At the r²SCAN shifted to the HSE06 gap level, YTaCo<sub>2</sub>Sb<sub>2</sub> (Pmn2<sub>1</sub>) shows a refractive index n<sub>a</sub> at 589 nm of 5.66, a n (E ∥ b, λ = 589 nm) of 5.52 and a refractive index for 589 nm light polarised parallel to the c-axis of 5.64. According to r²SCAN+rVV10 shifted to the HSE06 gap, C<sub>8</sub>H<sub>9</sub>F<sub>8</sub>N<sub>4</sub>NiP (C2/c) has a principal refractive index at 589 nm (39° from a) of 1.64, a n (E ∥ b, λ = 589 nm) of 1.68 and an index of refraction at 589 nm for light polarized 29° from the c-axis of 1.77. At the r²SCAN+U+rVV10 shifted to the HSE06 gap level, MnGa<sub>2</sub>Cl<sub>4</sub> (Pbam) shows a refractive index n<sub>a</sub> at 589 nm of 2.16, a n (E ∥ b, λ = 589 nm) of 2.12 and a refractive index for 589 nm light polarised parallel to the c-axis of 2.16. According to r²SCAN shifted to the HSE06 gap, LiLaOS (P4/nmm) has a n<sub>⊥c</sub> (λ = 589 nm) of 2.25 and a refractive index for 589 nm light polarised parallel to the c-axis of 2.20.